## rhombohedral ordered Cd0.4Hg0.4Zn0.2S [R3m, No. 160], (0001)-plane biaxial strain: +1.5%, cell clamped out of plane
Stillinger-Weber (force field) results
energy difference ΔE with respect to the unstrained lattice: 5.548 meV/atom
average in-plane normal stress (+ tensile, − compressive): 2.420 GPa